crystal	space group	functional	remark	result
HfFe2SiC	No. 63	DFT-r2SCAN	-	unit cell volume 246.0 Å³; number of atoms in the cell 20
LiInTe2	No. 156	DFT-PBEsol	-	volume of the conventional unit cell (Z = 1) 128.0 Å³
Sb4TeSe	No. 164	DFT-PBEsol	-	conventional cell volume 344.5 Å³; number of formula units Z 2
K5In4I9	No. 139	r2SCAN+rVV10	-	conventional cell volume (36 atoms) 1509 Å³
CdSc3C	No. 221	MACE-MPA-0 (machine-learned potential)	-	unit cell volume (5 atoms) 93.61 Å³
Ru3Co3Ni	No. 107	DFT-r2SCAN	doubtful	cell volume V 171.6 Å³; number of formula units Z 2
Na4CaMo2S6	C2/m	DFT-r2SCAN	-	volume of the conventional unit cell (26 atoms) 581.1 Å³
Hf3ZrSe8	P-3m1	rVV10	-	volume of the unit cell (12 atoms) 311.1 Å³; volume per atom 25.92 Å³